1. MgCoSnO4 (Imma): r2SCAN+U largest on-site spin moment (sphere-integrated) 2.61 μB, altermagnetic stabilisation energy, min E_other − min E_AM -3.1 meV per magnetic atom